Formula & Space group & Functional & Result \\
\hline
Au impurity in Ag at T = 750 K & - & r²SCAN & Gibbs free energy of grain boundary segregation -0.083 eV; GB segregation energy at the energetically preferred site -0.073 eV; change in crystal volume due to one solute atom 0.170 Å³ \\
MnPdCuGa intermetallic & F4̄3m, No. 216 & r²SCAN & Mn 3d orbital occupancy per atom 5.5; Mn 3d-band center vs. EF (occupied states) -3.25 eV; Pd 4d orbital occupancy per atom 9.3; Pd 4d-band center vs. EF (occupied states) -3.78 eV; Cu 3d orbital occupancy per atom 9.7; Cu 3d-band center vs. EF (occupied states) -3.38 eV \\